Computed values

formula, space group, method, Curie temp. [K], magnetic ordering temperature in the mean-field approximation [K], Weiss temperature [K], magnon energy bandwidth [meV], spin-wave stiffness constant D [meV Å²], exchange stiffness coefficient [pJ/m]
MnV2TeO7, "P-1, #2", r²SCAN+U, 49, 191, 111, 117, 13, 0.25